Computed values

Within SCAN+rVV10, Pt$_{2}$MnTi (No. 123) (remark: doubtful) is found to have a magnetic moment of 2.93 μB per formula unit.